Crystal; Space group; Functional; Unit cell volume (hexagonal axes, 15 atoms) [Å³]; Volume per atom [Å³]
CaAl2Sb2; R-3m; r2SCAN; 428.6; 28.57